Simulation summary

When Ga2SbAs (space group P-4m2) is calculated with DFT (LDA), the unit cell volume is 298.2 Å³ and the number of formula units Z is 3.

When In2SbBi (space group R3m) is calculated with DFT (LDA), the unit cell volume (hexagonal axes, 12 atoms) is 416.1 Å³.

When inverse spinel TiFe2O4 (space group Imma) is calculated with DFT-HSE06, the cell volume V (28 atoms) is 310.0 Å³.

We ran DFT-PBE on Mn3Er2Ge5 (space group Ibam) and found that its unit-cell volume is 668.0 Å³ and its number of atoms in the cell is 40.

We ran PET-OMat-S (machine-learned potential) on Pd3PtSi4 (space group Cmc2_1) and found that its unit-cell volume is 484.5 Å³ and its number of formula units Z is 4.

We ran PET-OMat-S+D3(BJ) (machine-learned potential) on C12H8O2S (space group C2/c) and found that its unit-cell volume (92 atoms) is 930.6 Å³.

We ran DFT-r2SCAN on CuY2Ge4O12 (space group P-1) and found that its unit cell volume (19 atoms) is 251.2 Å³ and its volume per atom is 13.22 Å³.

We ran r²SCAN+rVV10 on alpha-Se2Br2 and found that its conventional cell volume is 511.8 Å³ and its number of formula units Z is 4.

When C49 TiSi2 is calculated with PET-OMAD-S (machine-learned potential), the conventional cell volume is 167.0 Å³ and the number of atoms in the cell is 12.

When V2Rb3F9 (space group P6_3/mmc) is calculated with PBE+U, the conventional cell volume (Z = 2) is 497.8 Å³ and the volume per atom is 17.78 Å³.

We ran DFT-PBEsol on GaSbSTe2 (space group R3m) and found that its volume of the unit cell (hexagonal axes, Z = 3) is 375.0 Å³.

When ZnMgNBr (space group R3m) is calculated with PBE+D3(BJ), the unit-cell volume (hexagonal axes) is 177.8 Å³ and the number of formula units Z is 3.

We ran r²SCAN+rVV10 on NiMgGe3As4 (space group P2_1) and found that its unit cell volume is 1504 Å³, its number of formula units Z is 8 and its volume per atom is 20.89 Å³.

We ran r²SCAN+rVV10 on WNb3S8 (space group R3m) and found that its conventional cell volume (hexagonal axes, 36 atoms) is 692.3 Å³ and its volume per atom is 19.23 Å³.

We ran DFT-PBE on AuOCl (space group R-3) and found that its unit cell volume (hexagonal axes) is 1098 Å³ and its number of formula units Z is 18.

We ran DFT (LDA) on beta-Sn and found that its unit cell volume (4 atoms) is 104.2 Å³ and its volume per atom is 26.04 Å³.

We ran GFN1-xTB (tight binding) on W3NbS8 (space group Pm) (remark: doubtful: it relaxed to a cell whose proportions differ from the given one's by over 8%) and found that its volume of the unit cell (Z = 1) is 201.8 Å³.

We ran DFT-PBE on LiPdO6Cl (space group P312) and found that its unit cell volume is 97.35 Å³, its number of formula units Z is 1 and its volume per atom is 10.82 Å³.

We ran SevenNet-l3i5 (machine-learned potential) on AuCoHf2 (space group P2_1/m) and found that its volume of the unit cell (8 atoms) is 144.7 Å³.

We ran DFT-r2SCAN on SnAg3Mg2 (space group P2/m) and found that its cell volume V is 228.6 Å³ and its number of atoms in the cell is 12.

We ran MACE-MPA-0 (machine-learned potential) on AuRbCl4 (space group C2/c) and found that its unit cell volume is 780.0 Å³, its number of atoms in the cell is 24 and its volume per atom is 32.50 Å³.

We ran PET-OMat-S (machine-learned potential) on Al3AuY4 (space group Pmm2) and found that its cell volume V is 196.5 Å³ and its number of atoms in the cell is 8.

When PdMnSi (space group Pnma) is calculated with DFT-r2SCAN, the conventional cell volume is 169.8 Å³ and the number of atoms in the cell is 12.

We ran DFT-PBEsol on InAsS3Se (space group P1) and found that its unit-cell volume is 155.0 Å³, its number of atoms in the cell is 6 and its volume per atom is 25.83 Å³.

We ran DFT-r2SCAN on Cu2GeSn3O6 (space group Cm) and found that its volume of the unit cell is 380.5 Å³ and its number of formula units Z is 2.

When PtCs2As2 (space group Cmcm) is calculated with DFT-PBEsol, the unit cell volume is 658.6 Å³ and the number of atoms in the cell is 20.

When In4GeTe3 (space group I4/mmm) is calculated with DFT-PBEsol, the volume of the unit cell is 440.8 Å³ and the number of atoms in the cell is 16.

When Sc2WN4 (space group Pbam) is calculated with DFT-r2SCAN, the cell volume V (14 atoms) is 154.8 Å³.

When HfGeS (space group P4/nmm) is calculated with r²SCAN+SOC, the cell volume is 104.1 Å³, the number of atoms in the cell is 6 and the volume per atom is 17.35 Å³.

When Sc2Cu2Sr3O5S2 (space group I4/mmm) is calculated with AM05, the unit-cell volume (28 atoms) is 421.1 Å³ and the volume per atom is 15.04 Å³.

We ran r²SCAN+rVV10 on NiK2C2 (space group P-3m1) and found that its volume of the unit cell is 109.2 Å³ and its number of formula units Z is 1.

When WBa2PN5 (space group P2_1/m) is calculated with DFT-r2SCAN, the cell volume is 339.8 Å³, the number of formula units Z is 2 and the volume per atom is 18.88 Å³.